{"compound": "hexagonal TaReSi", "space_group": "P-62m", "method": "r2SCAN", "colour CIELAB (L*)": 77, "colour CIELAB (a*)": -4, "colour CIELAB (b*)": -1, "colour CIELAB (C*)": 4}
{"compound": "tetragonal RbIn4", "space_group": "I4/mmm", "method": "r2SCAN", "colour CIELAB (L*)": 82, "colour CIELAB (a*)": -4, "colour CIELAB (b*)": 7, "colour CIELAB (C*)": 8}
{"compound": "tetragonal Mg2NiAu", "space_group": "P4/mmm", "method": "r2SCAN", "colour CIELAB (L*)": 83, "colour CIELAB (a*)": -2, "colour CIELAB (b*)": -7, "colour CIELAB (C*)": 7}
{"compound": "tetragonal Ba2Sc2Sn2O", "space_group": "I4/mmm", "method": "r2SCAN", "colour CIELAB (L*)": 69, "colour CIELAB (a*)": -2, "colour CIELAB (b*)": 2, "colour CIELAB (C*)": 3}
{"compound": "V2Ru5As", "space_group": "Pbam", "method": "r2SCAN", "colour CIELAB (L*)": 85, "colour CIELAB (a*)": 0.00, "colour CIELAB (b*)": -1, "colour CIELAB (C*)": 1}
{"compound": "monoclinic Mg2Ir2Si3", "space_group": "C2/m", "method": "r2SCAN", "colour CIELAB (L*)": 70, "colour CIELAB (a*)": 4, "colour CIELAB (b*)": 3, "colour CIELAB (C*)": 5}
{"compound": "orthorhombic SrYCuSi3", "space_group": "Fmmm", "method": "r2SCAN", "colour CIELAB (L*)": 72, "colour CIELAB (a*)": -2, "colour CIELAB (b*)": 4, "colour CIELAB (C*)": 5}
{"compound": "Pd6AgAl", "space_group": "P4/mmm", "method": "r2SCAN", "colour CIELAB (L*)": 83, "colour CIELAB (a*)": 0.00, "colour CIELAB (b*)": 3, "colour CIELAB (C*)": 3}
{"compound": "tetragonal ScTi2AlC", "space_group": "P4/mmm", "method": "r2SCAN", "colour CIELAB (L*)": 77, "colour CIELAB (a*)": -1, "colour CIELAB (b*)": -2, "colour CIELAB (C*)": 3}
{"compound": "tetragonal La2CuGa4Al3", "space_group": "P-4m2", "method": "r2SCAN", "colour CIELAB (L*)": 82, "colour CIELAB (a*)": 0.00, "colour CIELAB (b*)": 2, "colour CIELAB (C*)": 2}
{"compound": "hexagonal Hf2In", "space_group": "P63/mmc", "method": "r2SCAN", "colour CIELAB (L*)": 75, "colour CIELAB (a*)": -3, "colour CIELAB (b*)": 2, "colour CIELAB (C*)": 4}
{"compound": "monoclinic USc2NbC4", "space_group": "P2/m", "method": "r2SCAN", "colour CIELAB (L*)": 74, "colour CIELAB (a*)": -3, "colour CIELAB (b*)": 2, "colour CIELAB (C*)": 4}
{"compound": "orthorhombic Mg3Pd4Pt3P2", "space_group": "Cmmm", "method": "r2SCAN", "colour CIELAB (L*)": 82, "colour CIELAB (a*)": 2, "colour CIELAB (b*)": 4, "colour CIELAB (C*)": 4}
{"compound": "tetragonal YMgSi2", "space_group": "I41/amd", "method": "r2SCAN", "colour CIELAB (L*)": 77, "colour CIELAB (a*)": 0.00, "colour CIELAB (b*)": 0.00, "colour CIELAB (C*)": 1}
{"compound": "Y3Pd4P4", "space_group": "Immm", "method": "r2SCAN", "colour CIELAB (L*)": 71, "colour CIELAB (a*)": -2, "colour CIELAB (b*)": 2, "colour CIELAB (C*)": 3}
{"compound": "CoPd3", "space_group": "Pm-3m", "method": "r2SCAN", "colour CIELAB (L*)": 85, "colour CIELAB (a*)": 2, "colour CIELAB (b*)": 0.00, "colour CIELAB (C*)": 2}
{"compound": "tetragonal ScFePt6", "space_group": "P4/mmm", "method": "r2SCAN", "colour CIELAB (L*)": 84, "colour CIELAB (a*)": -3, "colour CIELAB (b*)": 1, "colour CIELAB (C*)": 3}
{"compound": "rhombohedral SrNi6Ga12", "space_group": "R-3m", "method": "r2SCAN", "colour CIELAB (L*)": 81, "colour CIELAB (a*)": 1, "colour CIELAB (b*)": 2, "colour CIELAB (C*)": 2}
{"compound": "orthorhombic LaY2Mg3RhIr2", "space_group": "Amm2", "method": "r2SCAN", "colour CIELAB (L*)": 79, "colour CIELAB (a*)": -1, "colour CIELAB (b*)": -1, "colour CIELAB (C*)": 2}
{"compound": "Co2NiPtAl4", "space_group": "R-3m", "method": "r2SCAN", "colour CIELAB (L*)": 69, "colour CIELAB (a*)": -3, "colour CIELAB (b*)": -2, "colour CIELAB (C*)": 3}
{"compound": "orthorhombic Ca3NiSn4", "space_group": "Pmmn", "method": "r2SCAN", "colour CIELAB (L*)": 75, "colour CIELAB (a*)": 0.00, "colour CIELAB (b*)": -2, "colour CIELAB (C*)": 2}
{"compound": "orthorhombic Th2CoB10", "space_group": "Pbam", "method": "r2SCAN", "colour CIELAB (L*)": 67, "colour CIELAB (a*)": 1, "colour CIELAB (b*)": -1, "colour CIELAB (C*)": 1}
{"compound": "Mg3ZnIn2", "space_group": "P4/mmm", "method": "r2SCAN", "colour CIELAB (L*)": 93, "colour CIELAB (a*)": -2, "colour CIELAB (b*)": -1, "colour CIELAB (C*)": 3}
{"compound": "tetragonal Y5SiBi4", "space_group": "I4/m", "method": "r2SCAN+rVV10", "colour CIELAB (L*)": 65, "colour CIELAB (a*)": 2, "colour CIELAB (b*)": -3, "colour CIELAB (C*)": 4}
{"compound": "tetragonal YCu4Au8", "space_group": "I4/mmm", "method": "r2SCAN", "colour CIELAB (L*)": 82, "colour CIELAB (a*)": 7, "colour CIELAB (b*)": 8, "colour CIELAB (C*)": 11}
{"compound": "tetragonal CaY2Ag3", "space_group": "P4/mmm", "method": "r2SCAN", "colour CIELAB (L*)": 70, "colour CIELAB (a*)": 9, "colour CIELAB (b*)": 6, "colour CIELAB (C*)": 11}
{"compound": "cubic NbNiCuIn", "space_group": "F-43m", "method": "r2SCAN", "colour CIELAB (L*)": 76, "colour CIELAB (a*)": -3, "colour CIELAB (b*)": 3, "colour CIELAB (C*)": 4}
{"compound": "orthorhombic BaMg3Ga2", "space_group": "Immm", "method": "r2SCAN", "colour CIELAB (L*)": 83, "colour CIELAB (a*)": -2, "colour CIELAB (b*)": -2, "colour CIELAB (C*)": 3}
{"compound": "rock-salt HoTe", "space_group": "Fm-3m", "method": "r2SCAN+rVV10", "colour CIELAB (L*)": 64, "colour CIELAB (a*)": 9, "colour CIELAB (b*)": 40, "colour CIELAB (C*)": 41}
{"compound": "tetragonal Y3Ru2Rh", "space_group": "P4/mmm", "method": "r2SCAN", "colour CIELAB (L*)": 72, "colour CIELAB (a*)": 4, "colour CIELAB (b*)": 7, "colour CIELAB (C*)": 8}
{"compound": "hexagonal Hf6CoGe2", "space_group": "P-62m", "method": "r2SCAN", "colour CIELAB (L*)": 77, "colour CIELAB (a*)": 2, "colour CIELAB (b*)": 2, "colour CIELAB (C*)": 3}
{"compound": "hexagonal NiNb3S6", "space_group": "P6322", "method": "r2SCAN", "colour CIELAB (L*)": 67, "colour CIELAB (a*)": -4, "colour CIELAB (b*)": -5, "colour CIELAB (C*)": 7}